Within r²SCAN+U, K2NiPdF6 (Fm-3m) is found to have a density of 4.19 g/cm³.